Computed values

According to r²SCAN, vanadium(II) selenide (No. 194) (300 K) has a lattice thermal conductivity along the a axis of 15 W m-1 K-1, a κL along b of 15 W m-1 K-1 and a lattice thermal conductivity along [001] of 24 W m-1 K-1. At the r²SCAN level, AlCaZn11 (No. 12) shows a C11 of 130 GPa, a C12 of 49.9 GPa, a C13 of 52.3 GPa, a C22 of 147 GPa, a C23 of 55.6 GPa and a C33 of 147 GPa. According to HSE, F14In3K5 (No. 128) has a calculated band gap of 7.03 eV. According to HSE06+SOC, electrons in Sr2Sc2O5 (P4/mmm) has a thermopower at 900 K for a doping level of 1e+18 cm⁻³ of -603 μV K⁻¹, a thermopower at 900 K for a doping level of 1e+19 cm⁻³ of -406 μV K⁻¹, a thermopower at 900 K for a doping level of 1e+20 cm⁻³ of -215 μV K⁻¹ and a thermopower at 900 K for a doping level of 1e+21 cm⁻³ of -70 μV K⁻¹. At the r2SCAN+U level, Cu3F10Fr2Ni (No. 2) shows a volume of 15.9 Å^3/atom. According to r²SCAN, BaSi2SrZn2 (No. 164) has a softest optical mode frequency at q = 0 (negative if unstable) of 77.27 cm^-1. According to MS1, Ba3In2O6 (No. 139) (uniaxially strained by +2% along [110]) has a calculated lowest direct bandgap of 1.711 eV. According to r2SCAN+SOC, La2O7Pt2 (No. 227) (remark: The undoped crystal's own electrons and holes change the coefficient by 10 μV/K or more up to 10¹⁹ per cm³ at 900 K, and the second set's often at heavier doping and lower temperature too. Those values, of which some even have their sign reversed, hang on the gap, and on giving electrons and holes the same relaxation time. r2SCAN usually makes a gap too narrow. HSE06 gives these bands a gap of 2.43 eV; The holes are so heavy that they may hop rather than move in bands, which the calculation assumes) has an undoped Seebeck coefficient at 600 K of -881 μV K⁻¹ and an undoped Seebeck coefficient at 900 K of -601 μV K⁻¹. According to DD-r2SCANH with spin-orbit coupling, As4BeMgSi2 (No. 82) has a calculated band gap of 1.85 eV. According to r2SCAN+rVV10, C8H7N3 (No. 14) has an average Bader charge of C of 0.29 e, an average Bader charge of H of 0.23 e and an average Bader charge of N of -1.30 e. According to r²SCAN, calcium ruthenium trioxide (No. 182) has a density of electronic states at εF of 0.28 per eV per atom. At the r2SCAN+rVV10 level, Cs2Cu4La4S9 (No. 12) shows a heat of formation of -1.67 eV/atom. At the r²SCAN level, GaIr2Sn3Sr2 (No. 8) shows a C46 of -1.4 GPa. At the r²SCAN level, AuMg5Pd4 (No. 123) shows a bandwidth of hyperbolic dispersion of 0.00 eV and an average interband contribution to Im(ε) in the 800–2500 nm range of 29. At the r2SCAN+rVV10 level, I3InKLi (No. 11) shows an EFG Vzz (K) of 0.72 ×10²¹ V/m², a potassium electric field gradient (EFG) asymmetry parameter of 0.35, a magnitude of the K quadrupole coupling constant of 1.04 MHz, a highest ν_NQR(K) of 0.532 MHz, an EFG Vzz (Li) of -0.034 ×10²¹ V/m² and a lithium electric field gradient (EFG) asymmetry parameter of 0.82. At the r²SCAN level, FeCo2Ge2 (Pmma) shows a Fe 3d PDOS per atom integrated over occupied states of 6.7, an occupied Fe 3d band center relative to the Fermi level of -3.00 eV, a Co 3d PDOS per atom integrated over occupied states of 8.0, an occupied Co 3d band center relative to the Fermi level of -2.13 eV, a Ge 4s PDOS per atom integrated over occupied states of 1.5 and an occupied Ge 4s band center relative to the Fermi level of -9.50 eV. According to r2SCAN with HSE06 band edges, the point defect V_Zn in CdMg2O4Zn (No. 121) (under the most favorable growth conditions for the defect) (remark: further charges may be stable) has a defect formation energy E^f for a mid-gap Fermi level of 4.38 eV. At the r²SCAN level, Co2Fe (No. 139) shows a plasma frequency of 7.16 eV, a vF,rms of 5.98 ×10⁵ m/s, a ρ·λ of 7.47 ×10⁻¹⁶ Ω m², a minimum plasma frequency of 6.97 eV, an ωp,max of 7.25 eV and a ρ0λ along the best axis of 6.87 ×10⁻¹⁶ Ω m². At the r²SCAN level, Au4SiSr (No. 63) shows a density of electronic states at εF of 0.31 per eV per atom. At the r2SCAN+rVV10 level, Ca13Rh2 (No. 2) shows a density of 2.15 g/cm³, an E_compound − E_competing phases of 12 meV atom⁻¹, a cohesive energy of the solid of 2.85 eV/atom and a DOS at the Fermi level of 0.87 per eV per atom. According to HSE, AgInZrF8 (C2/c) has a calculated band gap of 4.68 eV. At the GGA-PBEsol level, PdRb2S2 (No. 71) shows a B0 of 36 GPa. According to GGA-PBEsol, PdAg3 (I4/mmm) has a DOS near EF (about ±0.2 eV) of 0.292 states/eV per atom, an average Fermi velocity of 9.839 10⁵ m/s, an isotropically averaged Drude plasma energy of 7.317 eV, an ab-plane unscreened plasma frequency of 7.151 eV, a c-axis Drude plasma frequency of 7.638 eV and a ρ0λ averaged over transport directions of 9.917 10⁻¹⁶ Ω m². As measured, SiO2 (amorphous) has a surface ionisation energy of 9.4 eV. At the HSE level, the silicon dioxide(11-20) surface (No. 180) (outermost layer half a plane of Si, subsurface 2 O, from the bulk band edges) shows a valence band maximum below the vacuum level of 9.15 eV.